Zr0.257Ce0.743O2 in Fm-3m, random alloy / HSE06 / calculated band gap 3.53 eV
Nb4MoFe in P4/mmm / r2SCAN / net moment 0.00 μB/atom
Fdd2 Y<sub>3</sub>Ge<sub>5</sub>(011) on a Cmc2<sub>1</sub> SrBi<sub>2</sub>Ta<sub>2</sub>O<sub>9</sub>(100) substrate / r²SCAN+rVV10 / shortest distance across 2.20 Å / interface dipole -2.22 eV
tetragonal AlGeNa in P4/nmm / r2SCAN / field gradient Vzz (Na) -0.11 ×10²¹ V/m² / field gradient's asymmetry (Na) 0.00 / quadrupole coupling size (Na) 0.279 MHz / highest NQR line (Na) 0.139 MHz / field gradient Vzz (Al) -0.32 ×10²¹ V/m² / field gradient's asymmetry (Al) 0.00
filled skutterudite LaRu4As12 in Im-3, Pb substituting for As, 1 in 24 / r²SCAN+SOC / density of states within about 0.4 eV of the Fermi level 0.352 states/eV per atom
tetragonal B<sub>4</sub>GdRh<sub>4</sub> in P4<sub>2</sub>/nmc / r2SCAN / field gradient Vzz (Gd) -11.7 ×10²¹ V/m² / field gradient's asymmetry (Gd) 0.00 / quadrupole coupling size (Gd) 359 MHz / highest NQR line (Gd) 179 MHz / field gradient Vzz (Rh) -2.98 ×10²¹ V/m² / field gradient's asymmetry (Rh) 0.56
monoclinic Sr<sub>2</sub>CmSbO<sub>6</sub> in P2<sub>1</sub>/c / r²SCAN shifted to the HSE06 gap / refractive index at long wavelengths 1.92 / electronic permittivity 3.68 / refractive index at 589 nm 1.95 / birefringence at long wavelengths 0.012 / birefringence at 589 nm 0.013 / Abbe number 41
trigonal ordered Mg<sub>0.2</sub>Zn<sub>0.8</sub>O in P3m1 / r2SCAN (remark: signs depend on the cell's orientation) / ions' part of the Pockels coefficient (r33) -0.58 pm/V / ions' part of the Pockels coefficient (r13) 0.19 pm/V / ions' part of the Pockels coefficient (r51) 0.13 pm/V / ions' part of the Pockels coefficient (r22) 0.07 pm/V
hexagonal BaLiP in P6<sub>3</sub>/mmc, at 300 K / r²SCAN+rVV10 / lattice thermal conductivity 3.5 W/(m K) / isotopically pure lattice thermal conductivity 3.5 W/(m K) / lattice thermal conductivity in 100 nm grains 2.1 W/(m K) / lattice thermal diffusivity 2.3 mm²/s / isochoric heat capacity 1.49 MJ/(m³ K) / heat capacity weighted anharmonic linewidth percent of frequency 2.6
trigonal Ta<sub>2</sub>N (ditantalum nitride) in P-31m / HSE06 / calculated band gap 0.00 eV; vs measured: Ta2N (hexagonal, P63/mmc): band gap = 0 eV (metallic, no gap)
Pu3B2N4 in Immm / r2SCAN / net moment 0.00 μB/atom
tetragonal MgPd<sub>6</sub>Pt<sub>2</sub> in P4<sub>2</sub>/mnm / r2SCAN / unscreened plasma energy of free electrons 4.68 eV / least unscreened plasma energy over polarisations 4.55 eV / plasmonic quality −ε1/ε2 at 633 nm 0.78 / sunlight absorbed by an opaque piece 27 % / daylight through a 10 nm film 23 % / width of hyperbolic range 0.00 eV
a-Si<sub>40</sub>N<sub>40</sub>O<sub>20</sub> (at.%), substitutional Fe impurity at the Si site, mean over sites / HSE06 (remark: this method failed its lab check in oxides; a learned potential made the glass) / effective correlation energy U (charge -1) 2.29 eV
monoclinic ordered Mg<sub>0.5</sub>Hg<sub>0.5</sub>Se in P2<sub>1</sub>/m / r²SCAN+rVV10 / mean Bader charge (Mg) 1.68 e / mean Bader charge (Hg) 0.40 e / mean Bader charge (Se) -1.04 e
tetragonal Mo<sub>3</sub>V in P4/mmm / HSE06 / density of states within about 0.2 eV of the Fermi level 0.403 states/eV per atom / mean Fermi velocity 7.183 10⁵ m/s / shear modulus (Hill average) 120.1 GPa / Young's modulus (Hill average) 314.1 GPa / elastic constant C11 420.4 GPa / elastic constant C12 240.2 GPa
rhombohedral Ba<sub>4</sub>Mn<sub>3</sub>NdO<sub>12</sub> in R-3m / r²SCAN+U (remark: may be too low, without LO-TO splitting) / highest phonon frequency 771 cm-1
Pr(NO3)3·6H2O in P-1 / r²SCAN+rVV10 / electrons per atom (filled shells, N 2p) 1.8 / band centre from the valence band top (filled shells, N 2p) -7.63 eV / electrons per atom (filled shells, H 1s) 0.4 / band centre from the valence band top (filled shells, H 1s) -6.63 eV / electrons per atom (filled shells, Pr 5d) 1.1 / band centre from the valence band top (filled shells, Pr 5d) -3.50 eV
monoclinic NPS<sub>2</sub>Y<sub>4</sub> in P2/m / r2SCAN / calculated band gap 0.00 eV
monoclinic Ba<sub>2</sub>ClF<sub>7</sub>Zn<sub>2</sub> in P2<sub>1</sub>/m / r2SCAN / distance to the next valence band 0.00 eV
cubic Al<sub>20</sub>LaV<sub>2</sub> in Fd-3m / r2SCAN / mean Bader basin volume (La) 21.2 Å³ / mean Bader basin volume (V) 14.7 Å³ / mean Bader basin volume (Al) 16.5 Å³
rhombohedral Rb<sub>3</sub>Sc<sub>3</sub>Te<sub>8</sub>Th in R-3m / r²SCAN+rVV10 (remark: without LO-TO splitting) / top optical phonon 234 cm-1
austenite GaMn<sub>2</sub>Ni / r²SCAN + SOC / orbital moments (spins along a, Ni) 0.006 μB
orthorhombic NiSiV in Pnma / BLYP / calculated band gap 0.00 eV
monoclinic C<sub>17</sub>H<sub>19</sub>ClN<sub>2</sub>O<sub>3</sub> in C2 / r²SCAN+rVV10 / energy above hull 210 meV/atom / cohesive energy 4.84 eV/atom / density 1.50 g/cm³
tetragonal CsMnP in P4/nmm, at 600 K / r²SCAN+rVV10 / frequency below which heat is carried (50%) 42 cm-1 / frequency below which heat is carried (90%) 154 cm-1
monoclinic C<sub>10</sub>H<sub>8</sub>O<sub>6</sub>Pb in C2/c / r²SCAN+rVV10 / gap slope with pressure -84.0 meV/GPa / calculated gap slope with log volume 1.77 eV / calculated least direct gap slope with log volume 1.06 eV / hydrostatic bulk modulus 21.1 GPa
monoclinic MoS<sub>6</sub>V<sub>2</sub> in C2/m / r²SCAN+rVV10 / exfoliation energy 23.2 meV/Å² / exfoliation energy 69 meV/atom / exfoliation energy from a better stacking 24.4 meV/Å² / layer work function 5.83 eV / layer thickness between outermost nuclei 3.12 Å
monoclinic Al<sub>2</sub>C<sub>3</sub>Hf<sub>2</sub> in C2/m / r2SCAN / density of states within about 0.2 eV of the Fermi level 0.250 states/eV per atom
F-43m GaP(110) contacted by C2/m Ni<sub>3</sub>Sn<sub>4</sub>(100) / r²SCAN+rVV10 with HSE06 band edges (remark: this method failed a lab check: a barrier's change between two metals on one substrate) / electron barrier 1.49 eV / hole barrier 0.72 eV
SrTiO3 in R-3c / HSE06 / calculated least direct gap 3.41 eV / density 5.16 g/cm³ / energy above competing phases -35 meV/atom; vs measured: SrTiO3 (cubic perovskite): smallest direct gap = 3.75 eV (Γ-Γ); SrTiO3 (perovskite, cubic, Pm-3m): density = 5.116 g/cm³ (298 K, X-ray)
orthorhombic In<sub>5</sub>Pt<sub>2</sub>Sr in Immm / r2SCAN / elastic constant (C44) 33.9 GPa / elastic constant (C55) 30.6 GPa / elastic constant (C66) 39.9 GPa
Mg2MnTaO6 in P1 / r²SCAN+U shifted to the HSE06 gap / calculated onset above band gap 0.34 eV / onset of direct absorption at 10 per μm 3.22 eV / direct absorption at 589 nm 0.00 per μm / efficiency of an ideal solar cell 0.5 μm thick by direct absorption 5.0 %